DFT results

PtTl2 in I4/mcm / DFT (r2SCAN) / first-stage gravimetric Al uptake capacity 0.7 %
BeNi$_3$Ta$_2$ in P6$_3$/mmc, No. 194 / DFT (r2SCAN) / first-stage gravimetric Al uptake capacity 1.5 %